Computed values

Compound; Space group; Case; Functional; Result
MgTiAg4; Cmmm, #65; -; DFT-HSE06; "density of states within about 0.2 eV of the Fermi level 0.329 states/eV per atom; shear modulus (Hill average) 34.10 GPa; Young's modulus (Hill average) 91.69 GPa; Poisson's ratio (Hill average) 0.344; longitudinal speed of sound in a polycrystal 4.220 km/s; transverse speed of sound in a polycrystal 2.056 km/s"
Mg4Ni5Bi4; R3m, #160; -; DFT-r2SCAN; "interband ε2 (3 eV) 14; interband ε2 (5 eV) 14"
Sc2SiSe; P4/mmm, #123; -; DFT-r2SCAN; "reflectance (450 nm) 40 %; reflectance (550 nm) 40 %; reflectance (633 nm) 40 %; reflectance (650 nm) 39 %"
MgBe2Cl6; Fdd2, #43; -; DFT-HSE06; calculated least direct gap 7.37 eV
Ba2La2NbAs5; P-1, #2; -; DFT-r2SCAN; magnetic moment 0.00 μB per atom
NiAg7; Fm-3m, #225; magnesium replacing silver (next to 12 Ag), 1 out of 28; r2SCAN+rVV10; substitution energy -0.50 eV
Y2Ni2In; Immm, #71; -; PBEsol+DMFT; "largest lasting moment of a d shell in the paramagnet 0.065 μB; largest instantaneous moment of a d shell 1.006 μB; mass enhancement of the quasiparticles 1.208"
Ba2LaAs2Cl; P-3m1, #164; -; DFT-PBEsol; bulk modulus 39 GPa